Simulation summary

With r2SCAN, we obtain for Zn2(NH2)F3 (Pmn21) a hole self-trapping energy of 1.04 eV and a depth of the self-trapped hole's level of 2.32 eV.
Calculations on Ba10(O2)(PO4)6 (P-1) with r2SCAN yield a hole self-trapping energy of 1.48 eV, a depth of the self-trapped hole's level of 2.93 eV and a depth of the level of a hole self-trapped on O of 2.93 eV.